DFT results

We ran PBEsol on SnNi₂AuIn₂ [Cmmm] and found that its ΔEf is -0.20 eV atom⁻¹.

We ran HSE06 on Zn₃SnS₂Se₂ [Cmmm] and found that its ΔEf is -0.47 eV atom⁻¹.

We ran r2SCAN on Nd2Cu2O2SeS [P4mm] and found that its ΔEf is -2.16 eV atom⁻¹.

We ran r2SCAN on GdPd₂Al₃ [P6/mmm] and found that its ΔEf is -0.88 eV atom⁻¹.

When Ba₂Zn₂SnGe [P6̄m2] is calculated with r2SCAN, the ΔEf is -0.60 eV atom⁻¹.

We ran B3LYP on Al₅O₆(BO₃) [Cmc2₁] and found that its ΔEf is -3.32 eV atom⁻¹.

When Sn₁₂PoS₂₃ [R3] is calculated with HSE06+D3, the ΔEf is -0.48 eV atom⁻¹.

We ran optB88-vdW on Zr3W3C5 [Cm] (remark: doubtful: it includes the strain energy of another functional's geometry) and found that its ΔEf is -0.57 eV atom⁻¹.

When RuPt [P6̄m2] is calculated with HSE06 (remark: doubtful: it includes the strain energy of another functional's geometry), the ΔEf is 0.19 eV atom⁻¹.

When ordered W₀.₅Mo₀.₅O₂ [P2/c] is calculated with r2SCAN+U, the ΔEf is -2.05 eV atom⁻¹.

When Ga₇RhO₁₂ [P1̄] is calculated with HSE06, the ΔEf is -1.83 eV atom⁻¹.

We ran rev-vdW-DF2 on SrPt₃Al₂ [P6/mmm] and found that its ΔEf is -1.01 eV atom⁻¹.

When L12 Ni3Sn [Pm-3m] is calculated with PET-OMat-S (machine-learned potential), the ΔEf is -0.18 eV atom⁻¹. As measured, Ni3Sn (LT, P63/mmc) has a formation enthalpy of -93.8 kJ/mol (298 K).

We ran r2SCAN+rVV10 on Ra2CoO3 [Immm] and found that its ΔEf is -2.17 eV atom⁻¹.

We ran PBEsol on Zr₅Ir₃B [P6₃/mcm] and found that its ΔEf is -0.68 eV atom⁻¹.

When Sr₃WO₅Cl₂ [Cmcm] is calculated with r2SCAN, the ΔEf is -2.95 eV atom⁻¹.

We ran r2SCAN-L on MoSi2-type OsAl₂ and found that its ΔEf is -0.59 eV atom⁻¹.

When L21 Au₂MnAl is calculated with r2SCAN, the ΔEf is -0.37 eV atom⁻¹.

When Ni₂Cu₈Al [I4/mmm] is calculated with r2SCAN, the ΔEf is -0.11 eV atom⁻¹.

We ran r2SCAN on Na2AgF4 [P21/c] and found that its ΔEf is -2.29 eV atom⁻¹.

We ran r2SCAN-L on Cr₄Mo₃ [C2/m] (remark: doubtful: it includes the strain energy of another functional's geometry) and found that its ΔEf is 0.14 eV atom⁻¹.

We ran PBEsol on Nb4GaGeC2 [P-6m2] and found that its ΔEf is -0.62 eV atom⁻¹.

When Cr₃B₇O₁₃I [F4̄3c] is calculated with r2SCAN+U, the ΔEf is -2.43 eV atom⁻¹.

We ran r2SCAN+rVV10 on PuHCl₃ [P1̄] and found that its ΔEf is -1.96 eV atom⁻¹.

We ran r2SCAN+rVV10 on BaSrAu₂Bi₂ [P3̄m1] and found that its ΔEf is -0.88 eV atom⁻¹.

When LaMgBi2 [P4/nmm] is calculated with r2SCAN+rVV10, the ΔEf is -0.75 eV atom⁻¹.

When Be₂B₂O₅ [C2] is calculated with r2SCAN, the ΔEf is -2.60 eV atom⁻¹.

We ran r2SCAN on In₂HfO₅ [P1̄] and found that its ΔEf is -2.50 eV atom⁻¹.

When C₁₀H₁₂AgN₇O₃ [P1̄] is calculated with r2SCAN+rVV10, the ΔEf is -0.10 eV atom⁻¹.

We ran LDA on CsNaGe₂H₆ [Pm] and found that its ΔEf is -0.23 eV atom⁻¹.

When BaMgPtAg [R3m] is calculated with r2SCAN, the ΔEf is -0.56 eV atom⁻¹.

When TiAu₂Al [Fm3̄m] is calculated with LDA, the ΔEf is -0.52 eV atom⁻¹.